DFT results

compound; symmetry; system; functional; remark; result
La4Pt3Ag; No. 25; -; r2SCAN; -; density of states within about 0.4 eV of the Fermi level 0.772 states/eV per atom
Ba3Zn2Sn2; No. 12; neutral tin self-interstitial, 28-atom host supercell; HSE06; -; density of states within about 0.4 eV of the Fermi level 0.458 states/eV per atom
Fe2Co9Pd; No. 156; -; LDA; -; "density of states within about 0.4 eV of the Fermi level 1.289 states/eV per atom; spin polarisation near the Fermi level -18.89 %; largest spin moment on one atom 2.528 μB"
Ni4CuIn; F-43m; neutral H interstitial, 24-atom cell; optB88-vdW; "not the ground state; doubtful"; density of states within about 0.4 eV of the Fermi level 0.931 states/eV per atom
BaPd3Ga4; No. 123; aluminum atom occupying a gallium lattice site, 1 in every 16 substituted; PBEsol; -; density of states within about 0.4 eV of the Fermi level 0.458 states/eV per atom
A15 Ti3Pt; -; -; BLYP; -; density of states within about 0.4 eV of the Fermi level 1.291 states/eV per atom
Zr3Ir2PdAl3; No. 189; -; LAK; -; density of states within about 0.4 eV of the Fermi level 0.400 states/eV per atom
TaNb6In; No. 200; -; HSE06; -; density of states within about 0.4 eV of the Fermi level 0.753 states/eV per atom
MnGaIn; No. 38; -; HSE06; -; "density of states within about 0.4 eV of the Fermi level 0.358 states/eV per atom; spin polarisation near the Fermi level -16.08 %; largest spin moment on one atom 4.111 μB"
NbNiRhAl3; No. 139; -; PBEsol; -; "density of states within about 0.4 eV of the Fermi level 0.518 states/eV per atom; shear modulus (Hill average) 63.03 GPa; Young's modulus (Hill average) 168.8 GPa; highest zone-centre vibration of the computed cell 361.1 cm⁻¹; energy of mixing from NbNi2Al3 and NbRh2Al3 in the P4/mmm structure 32.27 meV/atom; Poisson's ratio (Hill average) 0.339"
Sc6Ir3Ni2Pd; No. 65; -; PBEsol; -; "density of states within about 0.4 eV of the Fermi level 0.550 states/eV per atom; shear modulus (Hill average) 56.42 GPa; Young's modulus (Hill average) 150.2 GPa; highest zone-centre vibration of the computed cell 325.0 cm⁻¹; energy of mixing from Sc2IrPd and Sc2IrNi in the P4/mmm structure 6.664 meV/atom; Poisson's ratio (Hill average) 0.331"
HfZrV4; Cm; -; PBEsol; -; density of states within about 0.4 eV of the Fermi level 1.810 states/eV per atom
MgSc2SnSi; No. 26; -; r2SCAN; -; "density of states within about 0.4 eV of the Fermi level 0.394 states/eV per atom; energy of mixing from MgSc2Sn2 and MgSc2Si2 in the P4/mbm structure 35.60 meV/atom"
HfTiMoNi; No. 99; neutral nickel monovacancy, 32-atom host supercell; optPBE-vdW; -; density of states within about 0.4 eV of the Fermi level 0.913 states/eV per atom
Y5Zn2Bi; No. 140; zirconium atom occupying an yttrium lattice site (14-fold site), 1 in every 20 substituted; r2SCAN; -; density of states within about 0.4 eV of the Fermi level 0.846 states/eV per atom
Nb2Sn; No. 139; -; r2SCAN; -; density of states within about 0.4 eV of the Fermi level 0.490 states/eV per atom
TaCoSe5; No. 63; uniaxial strain ∥ [100]: +2.25%; rev-vdW-DF2; -; density of states within about 0.4 eV of the Fermi level 0.714 states/eV per atom
Nb3WO8; No. 221; ε = +2.4% along [111], all other strain components zero; PBEsol; -; "density of states within about 0.4 eV of the Fermi level 1.068 states/eV per atom; energy relative to the unstrained cell 6.090 meV/atom; uniaxial stress, positive in tension 8.213 GPa"
Pd5Ag2; No. 15; lead atom occupying a silver lattice site, 12.5% Pb substitution; v2-sregTM; -; density of states within about 0.4 eV of the Fermi level 1.205 states/eV per atom
Ti3Ir4In; No. 123; neutral titanium monovacancy (site 3 of 3), 32-atom host supercell; HSE06; -; density of states within about 0.4 eV of the Fermi level 0.316 states/eV per atom
V2TiReS8; No. 25; -; optB86b-vdW; -; "density of states within about 0.4 eV of the Fermi level 0.301 states/eV per atom; spin polarisation near the Fermi level 23.16 %; largest spin moment on one atom 0.780 μB"
FeCo2PdNi4; No. 115; -; PBEsol; -; "density of states within about 0.4 eV of the Fermi level 1.137 states/eV per atom; spin polarisation near the Fermi level -57.39 %; largest spin moment on one atom 2.670 μB"
CuSbSnS4; No. 74; neutral copper self-interstitial, 28-atom host supercell; PBEsol; -; density of states within about 0.4 eV of the Fermi level 0.224 states/eV per atom
RuPN; No. 8; -; r2SCAN; -; "density of states within about 0.4 eV of the Fermi level 0.247 states/eV per atom; energy relative to the Pmn21 order 57.99 meV/atom"
Rh5Pt2; I4/mmm; neutral Rh vacancy (site 1 of 3), 35-atom cell; PBEsol; -; density of states within about 0.4 eV of the Fermi level 1.440 states/eV per atom
WMo9Ge6; C2; -; vdW-DF-cx; -; density of states within about 0.4 eV of the Fermi level 0.695 states/eV per atom
Y3LuZn2In2; No. 107; -; HSE06; -; "density of states within about 0.4 eV of the Fermi level 0.490 states/eV per atom; shear modulus (Hill average) 39.70 GPa; Young's modulus (Hill average) 98.36 GPa; highest zone-centre vibration of the computed cell 182.3 cm⁻¹; energy of mixing from Y2ZnIn and Lu2ZnIn in the P4/mmm structure -0.356 meV/atom; Poisson's ratio (Hill average) 0.239"
tetragonal VIr; -; -; BEEF-vdW; -; density of states within about 0.4 eV of the Fermi level 1.106 states/eV per atom
VSn2Pt2Se10; No. 164; -; LDA; -; "density of states within about 0.4 eV of the Fermi level 0.373 states/eV per atom; spin polarisation near the Fermi level 46.50 %; largest spin moment on one atom 1.398 μB"
Ca2Au3InAl4; P-4m2; Cd substituting for In, 1 in 4; HSE06; -; density of states within about 0.4 eV of the Fermi level 0.348 states/eV per atom
Ta2Ir5RuSi4; No. 139; -; LDA (VWN); -; density of states within about 0.4 eV of the Fermi level 0.444 states/eV per atom
BaPdAg2Ga4; No. 166; -; SG4; -; density of states within about 0.4 eV of the Fermi level 0.413 states/eV per atom